Computed values

r2SCAN run on HfFePdAl (space group F-43m, cubic) finished: 3p-projected electron count per Al site in the occupied bands = 2.5, occupied Al 3p band center relative to the Fermi level = -3.14 eV